At the HSE level, Ag8Ge (I4/mmm) shows a unit cell volume of 317.8 Å³ and a number of atoms in the cell of 18.
At the r2SCAN+rVV10 level, BaAuTeF (Cmme) shows a cell volume V of 413.6 Å³ and a number of formula units Z of 4.
At the GGA-PBE level, MgZn3S4 (P3m1) shows a unit cell volume of 168.6 Å³, a number of formula units Z of 1 and a volume per atom of 21.08 Å³.
According to EAM (force field), theta-Al2Cu (I4/mcm) has a unit cell volume (12 atoms) of 189.0 Å³.
According to PET-MAD-S 1.6+D3(BJ) (machine-learned potential), ordered AlAs0.25P0.75 (P-43m) has a cell volume (8 atoms) of 166.3 Å³.
According to DFT-LDA, InGa2N3 (P3m1) has a conventional cell volume (6 atoms) of 74.35 Å³.
According to GGA-PBEsol, AgAl3 (P4/mmm) has a volume of the unit cell of 65.17 Å³, a number of formula units Z of 1 and a volume per atom of 16.29 Å³.
According to r²SCAN, BiMg2InO6 (R3) has a unit cell volume (hexagonal axes, 30 atoms) of 352.8 Å³.
According to r²SCAN, B2CS (I-42d) has a conventional cell volume of 141.2 Å³ and a number of formula units Z of 4.
According to GGA-PBEsol, In4N3P (Cm) has a unit cell volume of 280.7 Å³ and a number of atoms in the cell of 16.
According to r2SCAN+rVV10, Bi2B3O6(BO3) (C2) has a volume of the conventional unit cell (30 atoms) of 336.3 Å³ and a volume per atom of 11.21 Å³.
At the DFT-LDA level, K4I3Cl (Pm-3m) shows a volume of the conventional unit cell of 298.2 Å³ and a number of formula units Z of 1.
At the r2SCAN+rVV10 level, TlI7 (Pbam) shows a volume of the conventional unit cell of 654.9 Å³ and a number of formula units Z of 2.
At the SevenNet-0 (machine-learned potential) level, hexagonal CdSe shows a cell volume of 119.9 Å³ and a number of atoms in the cell of 4.
At the r²SCAN level, HfTa4Fe6Sb5 (I-4) shows a unit cell volume of 535.0 Å³ and a number of formula units Z of 2.
According to GGA-PBEsol, CaAs2 (P21/m) has a conventional cell volume (6 atoms) of 131.9 Å³ and a volume per atom of 21.99 Å³.
At the r²SCAN level, ScZr4In (Cmmm) shows a unit cell volume of 276.2 Å³ and a number of atoms in the cell of 12.
At the r²SCAN level, SbAsO4 (C2/c) shows a unit-cell volume of 296.9 Å³, a number of atoms in the cell of 24 and a volume per atom of 12.37 Å³.
According to DFT-LDA, BaSrCu4O6 (C2/m) has a unit-cell volume of 324.9 Å³, a number of formula units Z of 2 and a volume per atom of 13.54 Å³.
At the optB88-vdW level, Ag2AuTlTiS4 (P-42m) shows a volume of the unit cell of 235.1 Å³, a number of atoms in the cell of 9 and a volume per atom of 26.13 Å³.
At the BEEF-vdW level, CsRb2KF4 (P4/mmm) shows a volume of the conventional unit cell of 202.3 Å³, a number of formula units Z of 1 and a volume per atom of 25.29 Å³.
At the MACE-MPA-0+D3(BJ) (machine-learned potential) level, TiSi3O8 (P3m1) shows a unit cell volume (Z = 1) of 225.9 Å³ and a volume per atom of 18.83 Å³.
At the r²SCAN level, MoSi2-type Au2Al (I4/mmm) shows a unit cell volume of 98.33 Å³, a number of formula units Z of 2 and a volume per atom of 16.39 Å³.
At the PET-OMat-S (machine-learned potential) level, Lu3Sc5Se (P-62m) shows a volume of the unit cell (9 atoms) of 223.4 Å³.